First-principles data

ZnSnSbAs (Cc) by r²SCAN+rVV10 -> electron effective mass 0.03 m₀
calcium ferrite-type CaAl2O4 (Pnma) by EV93 -> electron effective mass 0.93 m₀
BaSr4O5 (C2/m) by PBEsol (remark: doubtful) -> electron effective mass 0.51 m₀
RbTaCl6 (C2/m) by sX-LDA (remark: doubtful) -> electron effective mass 1.66 m₀
CaMg5P4 (P-3m1) by LDA -> electron effective mass 0.41 m₀
15R-ZnS (R3m), +2.25% shear strain between [1-100] and [11-20] by WC -> electron effective mass 0.17 m₀ [experimental value: unstrained ZnS (hexagonal (C6v)): electron mass 0.28 m_e (single crystal)]
Cs2ThPbSeS3 (Pm) by PBEsol -> electron effective mass 0.64 m₀
C4H4KN3O5 (P2_1/c) by r²SCAN+rVV10 -> electron effective mass 4.20 m₀
CdIn2S4 (R-3m), in the CdBi2S4 lattice by HLE16 -> electron effective mass 0.48 m₀ [experimental value: unstrained CdIn2S4 (phase not stated): electron mass 0.19 m_e (70 to 500 K, Hall and Seebeck effects)]
Cd5Be3S7Te (Cm), -3% uniaxial strain along [010], other dimensions held by r2SCAN -> electron effective mass 0.23 m₀
BiAl(PO4)2 (C2/m) by r2SCAN -> electron effective mass 1.60 m₀
CdS (Pmmn) by r²SCAN+rVV10 -> electron effective mass 0.19 m₀ [experimental value: CdS (P63mc): electron mass 0.21 m_e (average weighted mass)]